Computed values

crystal & space group & system & functional & coherence fraction κ_C/κ_L at room temperature (MLIP, BTE) [%] & fractional four-phonon scattering rate Γ_4/Γ_tot of heat-carrying phonons at room temperature from the Boltzmann transport equation (BTE) using an ML interatomic potential [%] & mean free path above which phonons carry half of the heat at room temperature (Boltzmann transport, machine-learned potential) [nm] & 300 K lattice thermal conductivity (LTC) along a from the Peierls–Boltzmann equation using a machine-learned potential [W/(m·K)] & lattice thermal conductivity along the b axis at room temperature from the Boltzmann transport equation with a machine-learning potential [W/(m·K)] & c-axis κ_lat at room temperature from Boltzmann transport with a machine-learned force field [W/(m·K)] \\
\hline
GeW24O50 & P3 & temperature: 300, grain: 50 & Boltzmann equation in PET-MAD, on a structure that the potential relaxed and DFT didn't & 3.72 & 1.2 & 177.0 & 12.55 & 12.55 & 17.54 \\
vanadium(III) oxyfluoride & Pnma & temperature: 300 & Boltzmann equation in PET-OMat, on a structure that the potential relaxed and DFT didn't & 4.78 & 5.4 & 21.3 & 6.05 & 19.58 & 5.65 \\
RbAgCaTe2 & Cmc2_1 & temperature: 300 & Boltzmann equation in PET-MAD, on a structure that the potential relaxed and DFT didn't & 18.24 & 14.0 & 10.1 & 0.69 & 0.37 & 0.56 \\
nickel(II) diselenite & Pbcn & temperature: 300 & Boltzmann equation in PET-OMat, on a structure that the potential relaxed and DFT didn't & 13.24 & 8.2 & 21.0 & 2.86 & 2.27 & 2.59 \\